Task: estimate the DFT (r2SCAN) result for BiPtAlO₆ (P3̄1c).
Answer: onset of interband transitions 0.54 eV, percentage of solar radiation absorbed by an opaque slab 73 %, light transmittance τv of a 10 nm layer 72 %, width of the energy range where the principal components of Re ε differ in sign 0.00 eV and mean imaginary dielectric constant ε₂ due to interband transitions at wavelengths of 800 to 2500 nm 7.4